Simulation summary

When Cs2Li2PuO4 (space group C2/m) is calculated with r²SCAN, the electron band mass is 38.00 m_0.

We ran r2SCAN+U on Sr₃ZnNiO₆ (space group R3̄c, rhombohedral) and found that its electron band mass is 8.90 m_0.

When ZnMnSnO4 (space group P4122) is calculated with r2SCAN+U, the electron band mass is 0.28 m_0.

When Am₃CmV₄O₁₆ (space group C222, orthorhombic) is calculated with r²SCAN, the electron band mass is 31.00 m_0.

When krauskopfite (BaSi₂O₄(OH)₂·2H₂O) is calculated with r²SCAN, the electron band mass is 0.48 m_0.

We ran r²SCAN on K₃AmSi₂O₇ (space group Cmcm, orthorhombic) and found that its electron band mass is 17.00 m_0.

When C₇H₁₀O₅ (space group P2₁, monoclinic) is calculated with HSE06+D3(BJ), the electron band mass is 3.35 m_0.

We ran rVV10 on SiCl₂F₃I (space group Cmce, orthorhombic) (external pressure of 2 GPa) and found that its electron band mass is 1.20 m_0.

We ran r2SCAN+rVV10 on C18H8B2N4O4 (space group P-1) and found that its electron band mass is 3.40 m_0.

When Rb₃HfF₇ (space group Cm, monoclinic) is calculated with r²SCAN, the electron band mass is 0.61 m_0.

We ran r2SCAN+rVV10 on Rb₃Ca₂CuCl₉ (space group C2/m, monoclinic) and found that its electron band mass is 7.20 m_0.

We ran EV93 on MnGa₂O₄ (space group I4̄, tetragonal) and found that its electron band mass is 0.32 m_0.